First-principles data

Formula & Symmetry & Case & Method & Lattice thermal conductivity within one 100 nm grain (a) [W/(m K)] & Lattice thermal conductivity within one 100 nm grain (b) [W/(m K)] & Lattice thermal conductivity within one 100 nm grain (c) [W/(m K)] \\
\hline
orthorhombic BaCu$_2$Si$_2$O$_7$ & Pnma & temperature: 300 K & DFT (r2SCAN) & 1.9 & 3.0 & 3.1 \\
orthorhombic Ca$_2$Sn & - & temperature: 300 K & DFT (r2SCAN) & 1.1 & 1.3 & 1.1 \\
orthorhombic RbY$_2$CuS$_4$ & Cmcm & temperature: 600 K & DFT (r2SCAN) & 1.7 & 0.92 & 1.1 \\
monoclinic PdV$_2$O$_6$ & C2/c & temperature: 600 K & DFT (r2SCAN) & 2.2 & 1.6 & 2.2 \\
rhombohedral MgIn$_2$TiO$_6$ & R3 & temperature: 600 K & DFT (r2SCAN) & 3.0 & 3.0 & 2.8 \\
tetragonal Cu$_2$InBSe$_4$ & I-4 & temperature: 300 K & DFT (r2SCAN) & 1.9 & 1.9 & 1.7 \\
orthorhombic MgScCrS$_4$ & Imma & temperature: 300 K & DFT (r2SCAN) & 6.3 & 6.2 & 5.4 \\
trigonal ordered HfSe$_{0.5}$S$_{1.5}$ & P-3m1 & temperature: 600 K & r²SCAN+rVV10 & 3.7 & 3.7 & 0.77 \\